Computed values

amorphous GeO2, interstitial O, mean over sites
functional: HSE06 hybrid DFT
remark: this method failed its lab check; a learned potential made the glass
transition level above valence band (0/-2): 3.35 eV
transition level below conduction band (0/-2): 1.87 eV

RhSr2SbO6 (space group P21/c), W_{Sb} defect
functional: HSE06 hybrid DFT
transition level above valence band (+1/0): 1.93 eV
transition level below conduction band (+1/0): 0.10 eV

MgTeO4 (space group P2/c), Sb on Te's site
functional: r2SCAN with HSE06 band edges
remark: further charges may be stable
transition level above valence band (0/-1): 1.67 eV
transition level below conduction band (0/-1): 1.95 eV

ordered Sr0.25Ca0.75HfO3 (space group Pm), v_{Sr} defect
functional: DD-RSH-CAM
remark: further charges may be stable
transition level above valence band (-1/-2): 2.24 eV
transition level below conduction band (-1/-2): 5.27 eV

In2MoO10Te2 (space group P21/c), Mo_{Te} defect, site 4e at 0.39 0.23 0.76
functional: DD-RSH-CAM
transition level above valence band (+2/+1): 2.13 eV
transition level below conduction band (+2/+1): 2.66 eV
transition level above valence band (+1/0): 2.99 eV
transition level below conduction band (+1/0): 1.80 eV
transition level above valence band (0/-1): 3.35 eV
transition level below conduction band (0/-1): 1.44 eV

magnetoplumbite-type strontium hexagallate, v_{Ga} defect, site 2a at 0 0 0
functional: r2SCAN with HSE06 band edges
remark: further charges may be stable; By its imaginary polar vibration the perfect crystal would distort at 0 K, and these numbers are for the undistorted form
transition level above valence band (+1/-1): 0.41 eV
transition level below conduction band (+1/-1): 3.58 eV
transition level above valence band (-2/-3): 1.55 eV
transition level below conduction band (-2/-3): 2.43 eV

Ruddlesden–Popper Zr2Ba3O7, Er_{Ba} defect, site 4e at 0 0 0.19
functional: r2SCAN with HSE06 band edges
remark: 4f levels left out
transition level above valence band (+1/0): 4.68 eV
transition level below conduction band (+1/0): 0.00 eV

CdAg2GeTe2Se2 (space group C2), Sr_{Ag} defect
functional: HSE06 hybrid DFT
transition level above valence band (+1/0): 0.79 eV
transition level below conduction band (+1/0): 0.01 eV

BeNa2SiO4 (space group P21/c), v_{O} defect, site 4e at 0.06 0.24 0.38
functional: HSE06 hybrid DFT
remark: further charges may be stable
transition level above valence band (+2/+1): 2.94 eV
transition level below conduction band (+2/+1): 3.59 eV
transition level above valence band (+1/0): 3.01 eV
transition level below conduction band (+1/0): 3.52 eV

2H-MoS2 (space group P63/mmc), In on Mo's site
functional: HSE06 hybrid DFT
remark: further charges may be stable
transition level above valence band (0/-1): 0.45 eV
transition level below conduction band (0/-1): 1.00 eV

Ga3ZnON3 (space group P1), S_{N} defect, site 1a at 0.15 0.33 0.44
functional: HSE06 hybrid DFT
remark: further charges may be stable
transition level above valence band (+1/0): 2.58 eV
transition level below conduction band (+1/0): 0.03 eV

sodium lead iodide (Na2PbI4) (space group Cmmm), Li_{Pb} defect
functional: r2SCAN+rVV10 with HSE06 band edges
remark: further charges may be stable
transition level above valence band (0/-1): 0.69 eV
transition level below conduction band (0/-1): 2.87 eV